Computed values

Ta2WSiC4 [P3m1], -1.6% biaxial strain in the (0001) plane by HSE06 → lowest optical phonon frequency at Γ (imaginary shown as negative) 53.31 cm⁻¹
Bi2O2Te [I4/mmm, no. 139], +2% strain applied along the [001] axis by PBEsol → lowest optical phonon frequency at Γ (imaginary shown as negative) 50.91 cm⁻¹